Simulation summary

Task: estimate the AM05 result for V3C4 (space group Immm).
Answer: density of states within about 0.2 eV of the Fermi level 0.696 states/eV per atom

Q: What does TM give for the (100) MgZn2Al2 surface (space group #139) (t_film = 9.7 Å) (remark: doubtful)?
A: The density of states within about 0.2 eV of the Fermi level is 0.406 states/eV per atom.

Task: estimate the r²SCAN+SOC result for Ge3Pb3C2 (space group #160).
Answer: density of states within about 0.2 eV of the Fermi level 0.221 states/eV per atom

Q: What does r2SCAN give for RuCoNi2Al6 (space group #156)?
A: The density of states within about 0.2 eV of the Fermi level is 0.564 states/eV per atom, the shear modulus (Hill average) is 77.78 GPa, the Young's modulus (Hill average) is 198.6 GPa, the elastic constant C11 is 241.0 GPa, the elastic constant C12 is 100.5 GPa and the elastic constant C13 is 88.97 GPa.